crystal  symmetry  theory  result
ReK₃H₆  Fm3̄m  r2SCAN  current spin polarization P (maximized over direction) 0.0 %; largest altermagnetic band splitting 0.00 eV; avg. altermagnetic splitting ΔE_avg 0.000 eV
Cr₂FeCl₆  Pnnm  r²SCAN+U  current spin polarization P (maximized over direction) 0.0 %; largest altermagnetic band splitting 0.00 eV; avg. altermagnetic splitting ΔE_avg 0.000 eV; energy by which the lowest altermagnetic ordering is favored over its best non-AM competitor -7.0 meV per magnetic atom
TlMn₂SbTe  Cmcm  r2SCAN  current spin polarization P (maximized over direction) 0.0 %; largest altermagnetic band splitting 0.00 eV; avg. altermagnetic splitting ΔE_avg 0.000 eV; energy by which the lowest altermagnetic ordering is favored over its best non-AM competitor -72.6 meV per magnetic atom
NiO₂H  Cm  r²SCAN+U  current spin polarization P (maximized over direction) 0.0 %; largest altermagnetic band splitting 0.00 eV; avg. altermagnetic splitting ΔE_avg 0.000 eV
Co₂PO₄F  P1̄  r²SCAN+U  current spin polarization P (maximized over direction) 0.0 %; largest altermagnetic band splitting 0.00 eV; avg. altermagnetic splitting ΔE_avg 0.000 eV
kieserite-type NiSeO₄·H₂O  -  r²SCAN+U  current spin polarization P (maximized over direction) 0.0 %; largest altermagnetic band splitting 0.00 eV; avg. altermagnetic splitting ΔE_avg 0.000 eV; energy by which the lowest altermagnetic ordering is favored over its best non-AM competitor -3.3 meV per magnetic atom
RuCrLa₂O₆  P2₁/c  r2SCAN  current spin polarization P (maximized over direction) 0.0 %; largest altermagnetic band splitting 0.00 eV; avg. altermagnetic splitting ΔE_avg 0.000 eV; energy by which the lowest altermagnetic ordering is favored over its best non-AM competitor -9.2 meV per magnetic atom
Li4CrCl6F  F-43m  r²SCAN+U  current spin polarization P (maximized over direction) 0.0 %; largest altermagnetic band splitting 0.00 eV; avg. altermagnetic splitting ΔE_avg 0.000 eV
VF3  R-3c  r²SCAN+U+rVV10  current spin polarization P (maximized over direction) 0.0 %; largest altermagnetic band splitting 0.00 eV; avg. altermagnetic splitting ΔE_avg 0.000 eV; energy by which the lowest altermagnetic ordering is favored over its best non-AM competitor -12.0 meV per magnetic atom
BaCoF4  Cmc21  r²SCAN+U  current spin polarization P (maximized over direction) 0.0 %; largest altermagnetic band splitting 0.00 eV; avg. altermagnetic splitting ΔE_avg 0.000 eV; energy by which the lowest altermagnetic ordering is favored over its best non-AM competitor -13.0 meV per magnetic atom
Cu₂RbF₆  I4₁/amd  r²SCAN+rVV10  current spin polarization P (maximized over direction) 98 %; largest altermagnetic band splitting 0.54 eV; avg. altermagnetic splitting ΔE_avg 0.184 eV; energy by which the lowest altermagnetic ordering is favored over its best non-AM competitor 9.1 meV per magnetic atom
cubic OsKO₃  -  r²SCAN+rVV10  current spin polarization P (maximized over direction) 0.0 %; largest altermagnetic band splitting 0.00 eV; avg. altermagnetic splitting ΔE_avg 0.000 eV
SrNi₂(PO₄)₂·2H₂O  C2/m  r²SCAN+U  current spin polarization P (maximized over direction) 0.0 %; largest altermagnetic band splitting 0.00 eV; avg. altermagnetic splitting ΔE_avg 0.000 eV; energy by which the lowest altermagnetic ordering is favored over its best non-AM competitor -4.8 meV per magnetic atom
FeMnF₆  P2/c  r²SCAN+U  current spin polarization P (maximized over direction) 0.0 %; largest altermagnetic band splitting 0.00 eV; avg. altermagnetic splitting ΔE_avg 0.000 eV; energy by which the lowest altermagnetic ordering is favored over its best non-AM competitor -13.7 meV per magnetic atom
SrLa2Fe2O7  I4mm  r²SCAN+U  current spin polarization P (maximized over direction) 0.0 %; largest altermagnetic band splitting 0.00 eV; avg. altermagnetic splitting ΔE_avg 0.000 eV
FeO  P2₁/c  r²SCAN+U  current spin polarization P (maximized over direction) 0.0 %; largest altermagnetic band splitting 0.00 eV; avg. altermagnetic splitting ΔE_avg 0.000 eV; energy by which the lowest altermagnetic ordering is favored over its best non-AM competitor -18.5 meV per magnetic atom